Crystal, Space group, Functional, Result
21H-SiC, P3m1, PET-OMAD-S (machine-learned potential), conventional cell volume (Z = 21) 434.6 Å³
LuS (lutetium sulfide), P63/mmc, DFT-r2SCAN, conventional cell volume (4 atoms) 78.85 Å³